Calculated properties

Within MACE-MPA-0 (machine-learned potential), orthorhombic CaGa2O4 (space group Cmcm) is found to have a bulk modulus of 159 GPa.

SrGa2BiAs (space group C2/m) was studied in r2SCAN+rVV10, where its bulk modulus equals 49 GPa.

Y2NiRuGa4 (space group Amm2) was studied in r2SCAN meta-GGA, where its bulk modulus equals 99 GPa.

rock-salt ClRb (space group Fm-3m) was studied in PBEsol, Reuss's bound at 300 K, on the crystal relaxed again in that, where its bulk modulus equals 14 GPa. Experiment gives it a bulk modulus of 16 GPa (NaCl type).